{"formula": "CdHgSeS", "sg": "R3m", "case": "In-on-Cd substitution", "xc": "HSE", "charge-state transition level (+/0) referenced to the VBM [eV]": 0.69, "charge-state transition level (+/0) under the CBM [eV]": 0.00}
{"formula": "zircon-type ZrSiO4", "case": "F–vacancy defect pair (F_{O}–Vac_{Si})", "xc": "HSE", "remark": "F_O–v_Si can rearrange into a lower defect", "charge-state transition level (0/3-) referenced to the VBM [eV]": 2.65, "charge-state transition level (0/3-) under the CBM [eV]": 3.80}
{"formula": "Bi10Mo3O24", "sg": "C2", "case": "Mo on Bi's site, site 4c at 0.24 0.48 0.81", "xc": "DD-RSH-CAM", "remark": "From another starting structure this defect rearranged the whole cell, so a lower form exists, its energies are upper limits, and its levels may be wrong", "charge-state transition level (-/2-) referenced to the VBM [eV]": 3.73, "charge-state transition level (-/2-) under the CBM [eV]": 0.85}
{"formula": "HgMgSe2", "sg": "P3m1", "case": "Li-on-Hg substitution", "xc": "r2SCAN+rVV10 with HSE06 band edges", "remark": "further charges may be stable", "charge-state transition level (+/-) referenced to the VBM [eV]": 0.11, "charge-state transition level (+/-) under the CBM [eV]": 1.04}
{"formula": "a-La18.18Si18.18O63.64", "case": "interstitial F, site-averaged", "xc": "HSE", "remark": "this method failed its lab check; a learned potential made the glass; the carrier often lies away from the defect", "charge-state transition level (0/-) referenced to the VBM [eV]": 1.04, "charge-state transition level (0/-) under the CBM [eV]": 4.79}
{"formula": "NbCuO3", "sg": "C2/m", "case": "Nb on the Cu site, on the 4g position, fractional coordinates 0, 0.15, 0", "xc": "r2SCAN with HSE06 band edges", "remark": "further charges may be stable", "charge-state transition level (4+/3+) referenced to the VBM [eV]": 0.42, "charge-state transition level (4+/3+) under the CBM [eV]": 1.79, "charge-state transition level (3+/2+) referenced to the VBM [eV]": 1.48, "charge-state transition level (3+/2+) under the CBM [eV]": 0.73}
{"formula": "a-La40O60", "case": "interstitial C, site-averaged", "xc": "HSE", "remark": "this method failed its lab check; a learned potential made the glass", "charge-state transition level (2+/0) referenced to the VBM [eV]": 3.65, "charge-state transition level (2+/0) under the CBM [eV]": 1.14, "charge-state transition level (-/3-) referenced to the VBM [eV]": 3.47, "charge-state transition level (-/3-) under the CBM [eV]": 1.32, "charge-state transition level (2-/4-) referenced to the VBM [eV]": 3.60, "charge-state transition level (2-/4-) under the CBM [eV]": 1.19}
{"formula": "RhPSe", "sg": "P2_13", "case": "interstitial H", "xc": "r2SCAN with HSE06 band edges", "charge-state transition level (+/-) referenced to the VBM [eV]": 1.25, "charge-state transition level (+/-) under the CBM [eV]": 0.60}
{"formula": "cubic Y2O3", "sg": "Ia-3", "case": "Ca on Y's site, site 8a at 0 0 0", "xc": "HSE", "remark": "further charges may be stable", "charge-state transition level (+/0) referenced to the VBM [eV]": 0.49, "charge-state transition level (+/0) under the CBM [eV]": 5.17, "charge-state transition level (0/-) referenced to the VBM [eV]": 0.63, "charge-state transition level (0/-) under the CBM [eV]": 5.03}
{"formula": "ZnGaInO4", "sg": "P2/m", "case": "N–Sn defect pair (N_{O}–Sn_{Ga}), ordered alloy", "xc": "PBE0", "remark": "the host may rearrange around N_O–Sn_Ga(+3)", "charge-state transition level (3+/+) referenced to the VBM [eV]": 0.85}
{"formula": "tetragonal rutile SnO2", "case": "In–N defect pair (In_{Sn}–N_{O})", "xc": "r²SCAN", "remark": "at or just beyond a band edge in HSE06", "charge-state transition level (-/2-) referenced to the VBM [eV]": 2.30}
{"formula": "monoclinic ZrO2", "sg": "P21/c", "case": "Ca on Zr's site next to Cl on O's site", "xc": "r²SCAN", "remark": "the host may rearrange around Ca_Zr–Cl_O(+1)", "charge-state transition level (+/-) referenced to the VBM [eV]": 0.47}
{"formula": "MoWSe4", "sg": "P-6m2", "case": "Mo vacancy defect", "xc": "r2SCAN+rVV10 with HSE06 band edges", "charge-state transition level (0/-) referenced to the VBM [eV]": 0.38, "charge-state transition level (0/-) under the CBM [eV]": 1.04, "charge-state transition level (-/2-) referenced to the VBM [eV]": 0.96, "charge-state transition level (-/2-) under the CBM [eV]": 0.47, "charge-state transition level (2-/3-) referenced to the VBM [eV]": 1.42, "charge-state transition level (2-/3-) under the CBM [eV]": 0.00}
{"formula": "HgCd3Cl8", "sg": "R-3m", "case": "S on Cl's site, site 18h at 0.16 0.84 0.58", "xc": "HSE", "remark": "further charges may be stable", "charge-state transition level (3+/+) referenced to the VBM [eV]": 0.78, "charge-state transition level (3+/+) under the CBM [eV]": 2.99, "charge-state transition level (+/-) referenced to the VBM [eV]": 1.52, "charge-state transition level (+/-) under the CBM [eV]": 2.25}
{"formula": "Ba2MgSi2O7", "sg": "P-421m", "case": "O vacancy, site 4e at 0.36 0.86 0.75", "xc": "HSE", "remark": "further charges may be stable", "charge-state transition level (+/0) referenced to the VBM [eV]": 3.12, "charge-state transition level (+/0) under the CBM [eV]": 3.15}
{"formula": "α-quartz SiO2", "case": "Ga–Ga defect pair (Ga_{Si}–Ga_{Si})", "xc": "PBE0", "remark": "the host may rearrange around Ga_Si–Ga_Si(+1)", "charge-state transition level (+/0) referenced to the VBM [eV]": 0.66}